Calculated properties

intermetallic Mg2Pt4Al3 (Cmce, No. 64) was studied in DFT (r2SCAN), where its bare Drude plasma energy equals 4.31 eV, its minimum unscreened plasma energy over polarizations equals 3.82 eV, its lowest plasmon frequency equals 17.71 eV, its plasmonic quality factor −ε1/ε2 at 633 nm equals 0.79, its opaque-surface solar absorptance α_sol equals 32 % and its T_vis of a 10 nm film equals 31 %.

Within DFT (r2SCAN), the scandium nickel silicide ScNi4Si2 (P42/mnm, No. 136) is found to have a bare Drude plasma energy of 3.49 eV, a minimum unscreened plasma energy over polarizations of 2.97 eV, a lowest plasmon frequency of 18.18 eV, a plasmonic quality factor −ε1/ε2 at 633 nm of 0.31, an opaque-surface solar absorptance α_sol of 39 % and a T_vis of a 10 nm film of 29 %.